compound, space group, method, remark, result
Al₅Ni, "C2/m, no. 12", MEAM (force field), -, volume of the conventional unit cell (Z = 2) 178.7 Å³
Al₂NiRu, "P4/mmm, no. 123", DFT-PBEsol, -, unit cell volume 50.12 Å³; number of formula units Z 1
RhCu₃F₉, "Cc, no. 9", r2SCAN+U, -, volume of the unit cell 655.2 Å³; number of formula units Z 4
SnAu₃Sb₂, "Fmmm, no. 69", r2SCAN+SOC, -, volume of the conventional unit cell 553.0 Å³; number of atoms in the cell 24
Cd₅MgSe₆, "C222, no. 21", PBEsol+D3(BJ), -, conventional cell volume (Z = 2) 660.6 Å³; volume per atom 27.53 Å³
VNbHfN₃, "P312, no. 149", PET-OMat-S (machine-learned potential), -, unit cell volume (12 atoms) 130.1 Å³
Cu₂RhTi, "P4/mmm, no. 123", HISS, -, volume of the conventional unit cell 52.27 Å³; number of atoms in the cell 4
GaAgSeS, "Cc, no. 9", DFT-r2SCAN, -, volume of the unit cell (16 atoms) 369.6 Å³
HfAuCu4, F-43m, DFT-r2SCAN, -, cell volume V 326.9 Å³; number of formula units Z 4; volume per atom 13.62 Å³
SrNiGaGe2, I4mm, BLYP, -, unit cell volume 211.1 Å³; number of formula units Z 2
GeSi3O8, P2/m, rigid-ion Morse (force field), -, volume of the unit cell (12 atoms) 103.3 Å³
langasite-type SnGa₅La₃O₁₄, -, DFT-r2SCAN, -, unit cell volume 306.8 Å³; number of atoms in the cell 23
HfMgF₆, "R3̄, no. 148", DFT-r2SCAN, -, cell volume V (hexagonal axes) 360.7 Å³; number of formula units Z 3; volume per atom 15.03 Å³
FeNb₅B₂, "I4/mcm, no. 140", DFT-r2SCAN, -, cell volume V 453.1 Å³; number of formula units Z 4; volume per atom 14.16 Å³
Co₃ZrMgCaNaSi₃, "P4mm, no. 99", r2SCAN+rVV10, -, unit cell volume 360.8 Å³; number of atoms in the cell 20
NiY₃Si₃, "Imm2, no. 44", DFT-r2SCAN, -, unit cell volume 284.9 Å³; number of formula units Z 2; volume per atom 20.35 Å³
Ru₂Ta, "Immm, no. 71", DFT-r2SCAN, -, cell volume 90.18 Å³; number of atoms in the cell 6
CsCl-type zirconium cobalt, -, DFT-r2SCAN, not the ground state, cell volume V (Z = 1) 32.99 Å³; volume per atom 16.50 Å³
CdMg₂Sb₂, "Cm, no. 8", r2SCAN+rVV10, -, volume of the conventional unit cell 526.4 Å³; number of atoms in the cell 20
Ni₂PtFe, "C2/m, no. 12", EAM (force field), -, unit-cell volume (Z = 2) 92.91 Å³; volume per atom 11.61 Å³
ZrSc₆As₃, "P6₃mc, no. 186", DFT-PBE, -, volume of the unit cell 421.8 Å³; number of formula units Z 2
Hf₄CN₃, "Pm3̄m, no. 221", DFT-PBEsol, -, cell volume V 92.67 Å³; number of atoms in the cell 8
BiSr₄LiNaAsTe₂, "Pmmn, no. 59", r2SCAN+rVV10, -, cell volume V 633.4 Å³; number of formula units Z 2
Mo₂Si₃, "P4̄c2, no. 116", DFT-PBEsol, -, conventional cell volume 303.0 Å³; number of atoms in the cell 20; volume per atom 15.15 Å³
ScTiMn4, F-43m, DFT-r2SCAN, doubtful, unit cell volume 325.2 Å³; number of atoms in the cell 24
CuBaSb, "P6₃/mmc, no. 194", DFT-r2SCAN, -, volume of the conventional unit cell 175.5 Å³; number of formula units Z 2
AlGa₂P₂As, "Imm2, no. 44", DFT-PBEsol, -, volume of the unit cell 252.1 Å³; number of formula units Z 2
plutonium trichloride, "P6₃/m, no. 176", PET-OMat-S (machine-learned potential), -, cell volume 205.4 Å³; number of formula units Z 2; volume per atom 25.68 Å³
Ga₆Ba, "Cmmm, no. 65", DFT-r2SCAN, -, unit cell volume 300.3 Å³; number of atoms in the cell 14
Al₅Ni₂PtCo₂, "Amm2, no. 38", PET-OMat-S (machine-learned potential), -, volume of the conventional unit cell (20 atoms) 249.9 Å³
Al₄GaIn₃SbAs₇, "Pm, no. 6", DFT-PBEsol, -, cell volume 408.8 Å³; number of formula units Z 1
Mo4S5Se3, P3m1, rev-vdW-DF2, -, unit-cell volume 225.5 Å³; number of atoms in the cell 12; volume per atom 18.80 Å³